Simulation summary

Compound  Symmetry  System  Method  Result
(001) YAlC surface  Cmcm  terminated by YAlC over YAlC  r2SCAN+rVV10  work function φ 3.6 eV
Zr4Sb3  I-43d  -  r²SCAN  elastic modulus c11 224 GPa; elastic modulus c12 54.4 GPa; elastic modulus c44 46.9 GPa
(001) Pd5Si surface  C2/m  -  r²SCAN  γ_surf 1.6 J m⁻²
La3Au2N  C2/c  -  r²SCAN  5d orbital population per La atom (occupied states) 1.9; occupied La 5d band centre relative to EF -2.47 eV; 4f orbital population per La atom (occupied states) 0.2; occupied La 4f band centre relative to EF -2.60 eV; 5d orbital population per Au atom (occupied states) 9.6; occupied Au 5d band centre relative to EF -4.91 eV
SmScO3  Pnma  -  r²SCAN  vibrational frequency with the highest IR intensity 339 cm-1; IR intensity of the most intense mode 745 km/mol; sum of infrared (IR) band intensities 5259 km/mol; max. polar LO freq. 676 cm-1
PrRh2B2C  I4/mmm  -  r²SCAN  imaginary part of the interband dielectric function at 3 eV 15; imaginary part of the interband dielectric function at 5 eV 7.3
Sr3UN4  P2/c  -  HSE06  calculated electronic band gap 2.6 eV
La3Pt3Ge  P-1  neutral Ge vacancy, 28-atom cell, from the pure elements  SevenNet-0 (machine-learned potential)  defect formation energy 1.3 eV
C14H14CuN4O8  P-1  (100) surface, ending in H (out of OH) over half a plane of H, half a plane of C, C, half a plane of H, half a plane of H, N, N, half a plane of C, C, C, half a plane of H, H, O (out of OH) and CO, from the bulk band edges  HSE06  E_vac − E_CBM 0.7 eV
I-42d MgGeP2(001)/Amm2 BaTiO3(100)  -  -  r2SCAN+rVV10 with HSE06 band edges  valence band offset ΔEv (positive if lower in the substrate) 2.92 eV; conduction band offset ΔEc (positive if lower in the substrate) 1.49 eV
ZrCo3Si2  P6/mmm  -  r²SCAN  average Bader charge of Zr 1.77 e; average Bader charge of Co -0.68 e; average Bader charge of Si 0.13 e
Sc2Hf4Ta3  P6_3/mcm  -  GGA-PBEsol  volume 20 Å^3/atom
ordered ZnSe0.5S0.5  R3m  H_{i}  HSE06  (−/+) level relative to the valence band maximum 1.77 eV; (−/+) level's depth below the conduction band minimum 0.85 eV
YMgNpO6  P-31c  -  r2SCAN + spin-orbit coupling  spin splitting of the valence band 0.00 meV; spin-splitting parameter α of the valence band 0.00 eV Å; conduction-band spin splitting 0.00 meV; conduction-band spin-splitting constant α 0.00 eV Å
Pd3Te8  R-3  uniaxially strained by +2.4% along [0001]  mTASK  DOS near EF (about ±0.4 eV) 0.469 states/eV per atom
Ho3Ag4Sn4  Immm  -  r²SCAN  imaginary part of the interband dielectric function at 3 eV 20; imaginary part of the interband dielectric function at 5 eV 7.2